| Formula | Symmetry | Functional | zz component of the Ca electric-field-gradient tensor in its principal axis system [×10²¹ V/m²] | Asymmetry parameter of the electric field gradient at Ca | Unsigned quadrupole coupling constant (QCC) of Ca [MHz] | Highest Ca NQR frequency [MHz] |
|---|---|---|---|---|---|---|
| CaCu₅In₇ | Imm2 | r2SCAN | 0.33 | 0.59 | 0.328 | 0.068 |